Computed values

half-Heusler LiInGe, conduction-band electrons; r2SCAN with spin–orbit coupling (remark: The undoped crystal's own electrons and holes change the coefficient by 10 μV/K or more up to 10¹⁹ per cm³ at 600 K and up to 10²⁰ at 900 K, and the second set's often at heavier doping and lower temperature too. Those values hang on the gap, and on giving electrons and holes the same relaxation time. r2SCAN can close a real gap); absolute Seebeck coefficient S(T = 300 K) at doping level N = 1e+18 cm⁻³: -109 μV/K; absolute Seebeck coefficient S(T = 300 K) at doping level N = 1e+19 cm⁻³: -175 μV/K; absolute Seebeck coefficient S(T = 300 K) at doping level N = 1e+20 cm⁻³: -121 μV/K
MgZn2S3 [#44], positive charge carriers (holes); HSE06 with spin–orbit coupling; absolute Seebeck coefficient S(T = 300 K) at doping level N = 1e+18 cm⁻³: 597 μV/K; absolute Seebeck coefficient S(T = 300 K) at doping level N = 1e+19 cm⁻³: 400 μV/K; absolute Seebeck coefficient S(T = 300 K) at doping level N = 1e+20 cm⁻³: 218 μV/K; absolute Seebeck coefficient S(T = 300 K) at doping level N = 1e+21 cm⁻³: 82 μV/K